Calculations on Ba1 O6 Pt1 Ru1 (space group P312) with r2SCAN yield a shortest Ru–O bond length of 1.93 Å, a shortest Pt–O bond length of 1.98 Å and a shortest Ba–O bond length of 2.67 Å.

Calculations on Cs2 Nd1 Np1 O6 (space group Fm-3m) with r2SCAN yield a shortest Np–O bond length of 2.03 Å, a shortest Nd–O bond length of 2.42 Å and a shortest Cs–O bond length of 3.15 Å.

Calculations on Al2SnO4F2 (space group Pnma) with r2SCAN yield a shortest Al–O bond length of 1.85 Å, a shortest Al–F bond length of 1.87 Å and a shortest Sn–O bond length of 1.92 Å.

Calculations on Ba2 Ca1 Cr2 O6 (space group I4/mmm) with r2SCAN+U yield a shortest Cr–O bond length of 1.90 Å, a shortest Ca–O bond length of 2.49 Å and a shortest Ba–O bond length of 2.75 Å.